Computed values

formula	space group	method	polar well depth [meV per atom]	polarization switching barrier [meV per atom]
tetragonal MgCd$_4$Se$_5$	No. 82	r2SCAN+rVV10, an upper bound	0.0	0.0